{"formula": "InGaP2", "sg": "P3m1", "xc": "vdW-DF2", "formation enthalpy [eV per atom]": -0.28}
{"formula": "La2Ni3PdP4", "sg": "P-4m2, tetragonal", "xc": "r²SCAN", "formation enthalpy [eV per atom]": -1.07}
{"formula": "SrPbSi", "sg": "Pnma, orthorhombic", "xc": "DFT-LDA", "remark": "doubtful: it includes the strain energy of another functional's geometry", "formation enthalpy [eV per atom]": -0.26}
{"formula": "BiRh2Te3", "sg": "P-3m1, trigonal", "xc": "r2SCAN+rVV10", "formation enthalpy [eV per atom]": -0.40}